Simulation summary

Within LDA, PtNi₂ [Cmcm] (remark: doubtful) is found to have a magnetic moment of 1.43 μB/formula unit.
Within MS2, BaLaFeTaO6 [I-4] (remark: another spin order may be lower) is found to have a net moment of 4.0 μB/formula unit.
Within r2SCAN, Rb₂BeMnF₆ [Fm3̄m] is found to have a total magnetic moment per formula unit of 0.00 μB.
Within r2SCAN, BaAlRhO₄ [P1̄] is found to have a magnetic moment of 0.00 μB per formula unit.
Within r2SCAN, Ca₂YbRuO₆ [P2₁/c] is found to have a total magnetic moment per formula unit of 0.00 μB.
CaMnAl2O6 [C2] was studied in r2SCAN+U, where its magnetic moment equals 0.00 μB/formula unit.
MoZnInF₆ [P312] was studied in PBEsol, where its magnetic moment equals 3.00 μB per formula unit.
Within r2SCAN, Sc2V4O9 [P-3c1] is found to have a net magnetic moment of 0.00 μB per formula unit.
Within r2SCAN+rVV10, Na₃BP₂ [P2₁/c] is found to have a total spin moment of 0.00 μB per formula unit.
LuBS₃ [Pna2₁] was studied in r2SCAN, where its magnetic moment per formula unit equals 0.00 μB.
Fe₁₅Co₁₂Cu₂Ga₃ [P4/mmm] was studied in r2SCAN, where its magnetic moment per formula unit equals 62.1 μB.
Within MS-B86bl, RuCo4Al2Si3 [Amm2] (remark: another spin order may be lower) is found to have a total spin moment of 2.51 μB/formula unit.
Within r2SCAN+rVV10, hexagonal Mn₃Ge [P6₃/mmc] is found to have a net moment per formula unit of 10.43 μB.
LiNbO3-type ZnTiO₃ [R3c] was studied in HSE06, where its total magnetization per formula unit equals 0.00 μB.
LiInI₄ [P2₁/c] was studied in r2SCAN+rVV10, where its total spin moment equals 0.00 μB per formula unit.
NbMn8Ni3 [P3m1] was studied in N12, where its net moment per formula unit equals 0.26 μB.